First-principles data

PBEsol predicts that SnGe3O8 [Immm] has a bulk modulus B of 214 GPa. r2SCAN predicts that TiTa2Ge2 [P4/mbm] (non-spin-polarized) has a bulk modulus B of 188 GPa.